formula & space group & method & remark & result & experiment \\
\hline
BiLaS5Sn & I4/mmm, #139 & r2SCAN+rVV10 & - & density 5.52 g/cm³; energy above competing phases 325 meV/atom; cohesive energy 4.03 eV/atom & - \\
kesterite Ag2S4SiZn & - & r2SCAN+rVV10 & - & density 4.44 g/cm³; energy above competing phases -13 meV/atom; cohesive energy 3.75 eV/atom & Ag2S4SiZn (monoclinic, Pc): density 4.366 g/cm³ (calculated from X-ray cell) \\
Cu2Te3Ti & C2/m, #12 & rev-vdW-DF2 & - & density 6.65 g/cm³; energy above competing phases -25 meV/atom; states at Fermi level 0.09 per eV per atom & - \\
BiK2NbO9Ti2 & Pmm2, #25 & r2SCAN & - & density 5.36 g/cm³; energy above competing phases 4 meV/atom; cohesive energy 5.73 eV/atom & - \\
AlB3V & P-3m1, #164 & r2SCAN & - & density 3.83 g/cm³; energy above competing phases 87 meV/atom; cohesive energy 5.76 eV/atom; states at Fermi level 0.30 per eV per atom & - \\
IPo5Te4 & C2/m, #12 & r2SCAN+rVV10 & - & density 7.72 g/cm³; energy above competing phases 23 meV/atom; cohesive energy 2.39 eV/atom; states at Fermi level 0.28 per eV per atom & - \\
BaCuO3Y & Pnma, #62 & r2SCAN & - & density 5.60 g/cm³; energy above competing phases 74 meV/atom; cohesive energy 5.74 eV/atom & - \\
TbTiNi & P4/nmm & revTPSS & - & density 7.80 g/cm³; states at Fermi level 0.88 per eV per atom & - \\
CaInSn4 & Immm & r2SCAN & - & density 6.218 g/cm³; mean distance to the nearest neighbour 3.100 Å; lattice constant a 4.514 Å; lattice constant b 6.876 Å; lattice constant c 10.84 Å; mean distance from the Ca site to its 14 nearest neighbours 3.597 Å & - \\
Cd3Mg2SeTe4 & Cm, #8 & r2SCAN & - & density 4.880 g/cm³; mean distance to the nearest neighbour 2.729 Å; lattice constant a 15.04 Å; lattice constant b 4.561 Å; lattice constant c 11.13 Å; β of the conventional cell 119.7 ° & - \\
Ir6Y7 & P4/mmm, #123 & r2SCAN & - & density 10.51 g/cm³; energy above competing phases 58 meV/atom; cohesive energy 6.31 eV/atom; states at Fermi level 0.38 per eV per atom & - \\
amorphous AsTeSe (atomic ratio As:Te:Se = 19:59:22) & - & r2SCAN+rVV10 & - & density 5.271 g/cm³; Young's modulus 18.025 GPa; mean coordination 2.287; mean bond length 2.653 Å; formation energy 0.078 eV/atom & - \\
B2BeO4 & I-42d, #122 & r2SCAN & - & density 3.42 g/cm³; energy above competing phases 124 meV/atom; cohesive energy 6.52 eV/atom & - \\
BeMn2Si3 & P4mm, #99 & r2SCAN & - & density 5.34 g/cm³; energy above competing phases 6 meV/atom; cohesive energy 4.31 eV/atom & - \\
Ti4Ni4In2SbAs & I-4 & HSE06 & - & density 7.203 g/cm³; mean distance to the nearest neighbour 2.465 Å; lattice constant a 5.812 Å; lattice constant c 11.64 Å; mean distance from the As site to its 4 nearest neighbours 2.405 Å & - \\
amorphous As26Se74 & - & r2SCAN+rVV10 & a learned potential made the glass & density 4.36 g/cm³ & - \\
MgNi2Pd9Te2 & P4mm, #99 & r2SCAN & - & density 10.06 g/cm³; energy above competing phases 71 meV/atom; cohesive energy 3.99 eV/atom & - \\
As2Au5Ti2 & P-1, #2 & r2SCAN+rVV10 & - & density 13.00 g/cm³; energy above competing phases 65 meV/atom; cohesive energy 4.31 eV/atom; states at Fermi level 0.45 per eV per atom & - \\
ilmenite-type CuO3V & R-3, #148 & r2SCAN+rVV10 & - & density 5.53 g/cm³; cohesive energy 5.49 eV/atom & - \\
SrLa2ZnO5 & P21/c & r2SCAN & - & density 6.37 g/cm³; energy above competing phases 52 meV/atom; cohesive energy 5.84 eV/atom & - \\
Ge4Ni3Zr2 & Cmce, #64 & r2SCAN & - & density 8.15 g/cm³; energy above competing phases 40 meV/atom; cohesive energy 5.14 eV/atom; states at Fermi level 0.44 per eV per atom & - \\
Ca2PbS3 & P-3m1 & r2SCAN+rVV10 & - & density 4.42 g/cm³; energy above competing phases 13 meV/atom; cohesive energy 4.66 eV/atom & - \\
Y5Al2Bi2 & Cmce & r2SCAN & - & density 5.96 g/cm³; energy above competing phases -30 meV/atom; cohesive energy 4.35 eV/atom; states at Fermi level 0.31 per eV per atom & - \\
CoHf2N2 & I4/mmm & r2SCAN & - & density 12.64 g/cm³; energy above competing phases -21 meV/atom; cohesive energy 6.96 eV/atom; states at Fermi level 0.18 per eV per atom & - \\